Q: What does DFT (r2SCAN) give for Ti3V3Ge5 (space group C2/m, #12)?
A: The shear modulus is 109 GPa and the elastic modulus (E) is 264 GPa.

Task: estimate the r2SCAN+U result for Ti3VO8 (space group C222, #21).
Answer: shear modulus 52 GPa

Task: estimate the DFT (r2SCAN) result for WCrSi2 (space group P4mm).
Answer: shear modulus 158 GPa, elastic modulus (E) 389 GPa, Poisson's coefficient ν 0.23, D_calc 9.47 g/cm^3, K 240 GPa and elastic anisotropy index Aᵁ 0.75

Task: estimate the DFT (r2SCAN) result for TiAlB4 (space group Immm, #71).
Answer: shear modulus 192 GPa, elastic modulus (E) 449 GPa, Poisson's coefficient ν 0.17, D_calc 3.85 g/cm^3, K 218 GPa and elastic anisotropy index Aᵁ 0.38

Task: estimate the DFT (r2SCAN) result for Sr4GeN4 (space group P21/c, #14).
Answer: shear modulus 33.7 GPa, elastic modulus (E) 87.3 GPa, Poisson's coefficient ν 0.30, D_calc 4.83 g/cm^3, K 69.6 GPa and elastic anisotropy index Aᵁ 1.5

Task: estimate the DFT (r2SCAN) result for Ca3FeRhO6 (space group R-3c, #167).
Answer: shear modulus 68 GPa and elastic modulus (E) 174 GPa

Task: estimate the DFT (r2SCAN) result for ZrNbNiP (space group P21/m, #11).
Answer: shear modulus 103 GPa, elastic modulus (E) 261 GPa, Poisson's coefficient ν 0.27, D_calc 7.32 g/cm^3, K 190 GPa and elastic anisotropy index Aᵁ 0.22

Task: estimate the DFT (r2SCAN) result for Hf3TiIn2C2 (space group P3m1, #156).
Answer: shear modulus 101 GPa, elastic modulus (E) 244 GPa, Poisson's coefficient ν 0.20, D_calc 10.2 g/cm^3, K 137 GPa and elastic anisotropy index Aᵁ 0.06